Crystal, Space group, Case, Method, Result
tetragonal FeBaO₂H, P4/mmm, moments aligned ↑↑↓, DFT-HSE06, maximum site-projected spin moment 4.108 μB
monoclinic C₁₂H₁₀Co₂O₁₁S₂, C2/c, -, r²SCAN+rVV10, modulus of rigidity (G) 14.6 GPa; elastic modulus (E) 39.1 GPa; Poisson's ratio σ 0.34; ρ_calc 2.26 g cm⁻³; bulk modulus of elasticity 28.5 GPa; universal anisotropy index A^U 7.2